SnTaSbO₆ (No. 5) was studied in PBEsol, where its conventional cell volume (36 atoms) equals 462.7 Å³.
Within r²SCAN, silicon (Si) (No. 12) is found to have a conventional cell volume (16 atoms) of 334.5 Å³ and a volume per atom of 20.90 Å³.
Within r2SCAN+U, Mg₈Mn₃O₁₁ (No. 166) is found to have a conventional cell volume (hexagonal axes) of 644.2 Å³, a number of atoms in the cell of 66 and a volume per atom of 9.760 Å³.
Within r2SCAN+rVV10, Cd₃TeSe₂ (No. 36) is found to have a conventional cell volume of 728.6 Å³ and a number of formula units Z of 4.